## Ag2CdGeSe2Te2 (C2, monoclinic), ε = +1% along [010], all other strain components zero
r2SCAN results
min. optical phonon freq. at Γ (imag. as negative): 28.91 cm⁻¹

## Ta4Nb3Ni6 (R-3m, rhombohedral)
r2SCAN results
unscreened plasma frequency: 2.56 eV
square root of the mean-square Fermi velocity: 1.77 ×10⁵ m/s
product of electrical resistivity ρ and carrier mean free path λ: 14.6 ×10⁻¹⁶ Ω m²
ħω_p,min: 2.53 eV
Drude plasma energy (maximum over directions): 2.63 eV
product of bulk resistivity and mean free path (ρ0λ) along the optimal axis: 14.0 ×10⁻¹⁶ Ω m²

## Zr3Mg2 (R-3m), on the lattice of Ti3Mg2
TM results
N(E) within ~0.2 eV of EF: 1.084 states/eV per atom

## LaRh3C (Pm-3m)
r2SCAN results
incompressibility: 192 GPa

## L12 Pt3Zn (Pm-3m, cubic), (111) slab, Pt3Zn termination above Pt3Zn
r2SCAN results
surface energy per unit area: 1.55 J/m²

## CoNi2As4 (C2/m, monoclinic)
r2SCAN results
electric field gradient Vzz at Co: -2.64 ×10²¹ V/m²
(Vxx − Vyy)/Vzz at the Co site: 0.33
abs(CQ) for Co: 26.8 MHz
highest NQR transition frequency for Co: 5.69 MHz
electric field gradient Vzz at Ni: 1.42 ×10²¹ V/m²
(Vxx − Vyy)/Vzz at the Ni site: 0.15

## ZrTiGe2O8 (C222)
r2SCAN results
remark: without LO-TO splitting
maximum zone-center phonon frequency (no LO-TO splitting): 843 cm⁻¹

## Rb2LiTlTe2 (Ibam, orthorhombic)
r²SCAN+rVV10 results
distance between the nearest lithium and tellurium atoms: 2.94 Å
distance between the nearest thallium and tellurium atoms: 3.34 Å
distance between the nearest rubidium and tellurium atoms: 3.66 Å

## Ca2Au2In (P4/mbm, tetragonal)
r2SCAN results
D(EF) with spin-orbit interaction: 0.54 per eV per atom

## 2H-YCuO2 (P63/mmc), holes
r²SCAN + spin-orbit coupling results
600 K Seebeck coefficient when doped to 1e+18 carriers per cubic centimeter: 866 μV K⁻¹
600 K Seebeck coefficient when doped to 1e+19 carriers per cubic centimeter: 668 μV K⁻¹
600 K Seebeck coefficient when doped to 1e+20 carriers per cubic centimeter: 469 μV K⁻¹
600 K Seebeck coefficient when doped to 1e+21 carriers per cubic centimeter: 270 μV K⁻¹

## Fm-3m PrN(100) on I41/a CaMoO4(001)
r²SCAN+rVV10 with HSE06 band edges results
remark: 4f levels left out
ΔEv (PrN relative to CaMoO4): 4.40 eV
ΔEc (PrN relative to CaMoO4): 0.00 eV

## PO2 (P21/m)
r²SCAN+rVV10 results
hole effective mass along the b axis: 0.71 m_0
valence-band hole effective mass at an angle of 17° to the reciprocal axis c*: 1.4 m_0
valence-band hole effective mass at an angle of 17° to a: 2.4 m_0